- AgScSnS4 (Imma): r2SCAN root-mean-square displacement of Ag along one axis at 298 K 0.135 angstrom, root-mean-square displacement of Sc along one axis at 298 K 0.110 angstrom, root-mean-square displacement of Sn along one axis at 298 K 0.099 angstrom, root-mean-square displacement of S along one axis at 298 K 0.099 angstrom
- monoclinic Na2SnO3 (C2/c): r2SCAN root-mean-square displacement of Na along one axis at 298 K 0.101 angstrom, root-mean-square displacement of Sn along one axis at 298 K 0.060 angstrom, root-mean-square displacement of O along one axis at 298 K 0.075 angstrom
- rhombohedral K6SnBr8 (R-3): r2SCAN+rVV10 root-mean-square displacement of K along one axis at 298 K 0.174 angstrom, root-mean-square displacement of Sn along one axis at 298 K 0.145 angstrom, root-mean-square displacement of Br along one axis at 298 K 0.170 angstrom
- cubic ordered FrBr0.75Cl0.25 (Pm-3m): r2SCAN+rVV10 root-mean-square displacement of Fr along one axis at 298 K 0.208 angstrom, root-mean-square displacement of Br along one axis at 298 K 0.210 angstrom, root-mean-square displacement of Cl along one axis at 298 K 0.221 angstrom
- orthorhombic RuIrO4 (Cmmm): r2SCAN root-mean-square displacement of Ru along one axis at 298 K 0.047 angstrom, root-mean-square displacement of Ir along one axis at 298 K 0.044 angstrom, root-mean-square displacement of O along one axis at 298 K 0.063 angstrom